With r²SCAN, against HSE06's band edges, we obtain for a Zn atom occupying an Ag lattice site in Ca₂AgTaO₆ (space group P2₁/m) a defect's donor level, below the conduction-band bottom of 0.74 eV, a defect's acceptor level, above the valence-band top of 1.07 eV and a defect's deepest level, from the nearer band edge of 0.74 eV.